DFT results

crystal & symmetry & functional & result \\
\hline
Cs2(SH)Cl & P4/nmm & r²SCAN+rVV10 & quadrupole coupling size (S) 31.8 MHz; highest NQR line (S) 15.9 MHz; field gradient Vzz (Cl) 0.82 ×10²¹ V/m²; field gradient's asymmetry (Cl) 0.00; quadrupole coupling size (Cl) 1.63 MHz; highest NQR line (Cl) 0.814 MHz \\
Cs2RbMn2F7 & I4/mmm & r²SCAN+U & rms displacement along one axis at 298 K (Cs) 0.119 Å; rms displacement along one axis at 298 K (Rb) 0.122 Å; rms displacement along one axis at 298 K (Mn) 0.090 Å; rms displacement along one axis at 298 K (F) 0.127 Å \\